crystal & space group & functional & remark & result \\
\hline
β-CrF6Li3 & - & r²SCAN+U & - & unit cell volume 1207 Å³; number of atoms in the cell 120 \\
ordered In0.4Ga0.4Al0.2As & Cm, no. 8 & MACE-MPA-0 (machine-learned potential) & - & unit-cell volume 518.0 Å³; number of atoms in the cell 20 \\
Ni4Si & Cmmm, no. 65 & DFT (PBEsol) & - & unit cell volume (10 atoms) 113.8 Å³ \\
HSU & P63/mmc, no. 194 & DFT (PBE) & - & cell volume V 87.96 Å³; number of formula units Z 2 \\
CuO7Zn6 & Imm2, no. 44 & DFT-LDA & doubtful & conventional cell volume 315.0 Å³; number of formula units Z 2 \\
CoCu & Cmmm, no. 65 & SevenNet-0 (machine-learned potential) & - & volume of the conventional unit cell (4 atoms) 45.95 Å³; volume per atom 11.49 Å³ \\
perovskite strontium cobaltite & - & r²SCAN+U & - & unit cell volume (5 atoms) 55.95 Å³ \\
CoGe3Ni3Sb & Pm, no. 6 & r2SCAN meta-GGA & - & volume of the unit cell 112.9 Å³; number of atoms in the cell 8 \\